When Sr2NiRh (Amm2) is calculated with DFT-r2SCAN, the unit cell volume (Z = 2) is 212.4 Å³.

We ran r2SCAN+U+rVV10 on Sr2NiO2Br2 (I4/mmm) and found that its unit cell volume (Z = 2) is 268.5 Å³.

When CaCo₂GeSi (I4mm) is calculated with DFT-r2SCAN, the unit cell volume is 153.3 Å³ and the number of atoms in the cell is 10.

When PdNbSe (P2₁3) is calculated with MACE-MPA-0 (machine-learned potential), the unit cell volume is 226.1 Å³, the number of formula units Z is 4 and the volume per atom is 18.84 Å³.

When V₆SnGe (Pm-3) is calculated with DFT-HSE06, the unit cell volume (8 atoms) is 111.9 Å³.

We ran DFT-r2SCAN on BeZnTe₂ (Cm) and found that its unit cell volume is 407.5 Å³, its number of formula units Z is 4 and its volume per atom is 25.47 Å³.

We ran r2SCAN+rVV10 on PuCl₅F (Imm2) and found that its unit cell volume (Z = 2) is 409.1 Å³ and its volume per atom is 29.22 Å³.

We ran DFT (LDA) on InAlN₂ (P3m1) and found that its unit cell volume is 50.11 Å³, its number of formula units Z is 1 and its volume per atom is 12.53 Å³.

When Pd₃USe₄ (Pm-3n) is calculated with DFT-r2SCAN, the unit cell volume (16 atoms) is 344.5 Å³ and the volume per atom is 21.53 Å³.

When AlCu (R-3m) is calculated with DFT-PBEsol, the unit cell volume (hexagonal axes) is 79.76 Å³ and the number of formula units Z is 3.

We ran rev-vdW-DF2 on SnC (R3m) and found that its unit cell volume (hexagonal axes) is 208.7 Å³, its number of atoms in the cell is 12 and its volume per atom is 17.39 Å³.

We ran DFT-r2SCAN on Li₂InAlTe₄ (I-4) and found that its unit cell volume is 507.7 Å³ and its number of formula units Z is 2.

When ε-CoSi is calculated with DFT-PBEsol, the unit cell volume (8 atoms) is 84.36 Å³.

We ran PET-OMat-S (machine-learned potential) on CdAl₂S₄ (P-42m) and found that its unit cell volume is 161.3 Å³ and its number of atoms in the cell is 7.

When hexagonal antiperovskite Ba₃SbN is calculated with r2SCAN+rVV10, the unit cell volume is 325.3 Å³ and the number of atoms in the cell is 10.

When Pb₂SSe (C2/m) is calculated with MACE-MPA-0 (machine-learned potential), the unit cell volume is 459.9 Å³ and the number of atoms in the cell is 16.

We ran DFT-r2SCAN on FeNi₅ (C2/m) and found that its unit cell volume (Z = 2) is 128.8 Å³.

We ran DFT-r2SCAN on LaTi2Ir2 (Fmmm) and found that its unit cell volume is 400.8 Å³ and its number of atoms in the cell is 20.

When AgAlTe₂ (I-42d) is calculated with PET-OMAD-S (machine-learned potential), the unit cell volume (16 atoms) is 480.2 Å³.

When Sc₃YGaN₅ (Imm2) is calculated with PET-MAD-S 1.6 (machine-learned potential), the unit cell volume is 233.4 Å³ and the number of atoms in the cell is 20.

We ran BLYP on K₃Na₃AsP₂H₃ (R3) and found that its unit cell volume (hexagonal axes, Z = 3) is 915.2 Å³ and its volume per atom is 25.42 Å³.

When Ni₂HfO₄ (P4/nmm) is calculated with r2SCAN+U, the unit cell volume (Z = 2) is 137.9 Å³.

When Ir₄Rh₄Ni (I4/mmm) is calculated with DFT-PBEsol, the unit cell volume is 241.7 Å³ and the number of atoms in the cell is 18.

We ran MACE-MPA-0 (machine-learned potential) on Zn₃SSeTe (Imm2) and found that its unit cell volume (12 atoms) is 293.3 Å³.